Computed values

compound, symmetry, method, remark, result
TiMnPdCd, Pmmm, GGA-PBEsol, doubtful, cell volume V (Z = 1) 60.56 Å³
NiSi2, Fm-3m, optB88-vdW, -, cell volume V (Z = 4) 165.1 Å³
hexagonal Y(OH)3, P63/m, r²SCAN+rVV10, -, cell volume V 118.7 Å³; number of formula units Z 2
orthorhombic Y7C3OI6, Pmma, r²SCAN+rVV10, -, cell volume V 935.7 Å³; number of atoms in the cell 34
Ga5SbAs6, P3m1, PET-OMat-S (machine-learned potential), -, cell volume V 306.0 Å³; number of atoms in the cell 12
Cu2Tl2STe3, C2, MACE-MPA-0 (machine-learned potential), -, cell volume V 475.9 Å³; number of formula units Z 2
Cu2Al3, P-3m1, GGA-PBE, -, cell volume V 74.85 Å³; number of formula units Z 1; volume per atom 14.97 Å³
tetragonal Pb2YFe3O8, P4/mmm, GGA-PBEsol, doubtful, cell volume V (Z = 1) 163.8 Å³; volume per atom 11.70 Å³
tetragonal Pb2TiRuO6, I4/m, GGA-PBE, -, cell volume V 250.9 Å³; number of atoms in the cell 20; volume per atom 12.55 Å³
antifluorite K2Se, -, r²SCAN, -, cell volume V (Z = 4) 453.5 Å³; volume per atom 37.79 Å³
hexagonal Sc3NiGa3Si2, P-62m, WC, -, cell volume V (Z = 1) 143.4 Å³
Zr3Ge2AsSeS2, P4/nmm, r²SCAN, -, cell volume V (Z = 2) 333.0 Å³; volume per atom 18.50 Å³